Simulation summary

Formula; Symmetry; Method; Result
intermetallic Ni2Ir; Immm, orthorhombic; r2SCAN meta-GGA; "cell volume V 72.00 Å³; number of formula units Z 2"
intermetallic RbKNaBi; P6_3mc, hexagonal; DFT (PBEsol); cell volume V (Z = 2) 325.2 Å³
CdSnSb2 (cadmium tin antimonide); P3m1, trigonal; SevenNet-0 (machine-learned potential); "cell volume V (4 atoms) 146.7 Å³; volume per atom 36.68 Å³"
Se4SiSr2; P2_1, monoclinic; HSEsol; "cell volume V (14 atoms) 382.9 Å³; volume per atom 27.35 Å³"